Simulation summary

At the bond-order (force field) level, ZnTe (P42/mnm) shows a conventional cell volume of 236.2 Å³, a number of formula units Z of 4 and a volume per atom of 29.52 Å³.